Task: estimate the DFT (PBE) result for Eu3Ni4Ga4 (space group I-43m).
Answer: volume of the conventional unit cell (Z = 2) 417.3 Å³

Task: estimate the MACE-MPA-0 (machine-learned potential) result for Ag3In2Sn (space group P4/mmm).
Answer: volume of the conventional unit cell (Z = 1) 130.1 Å³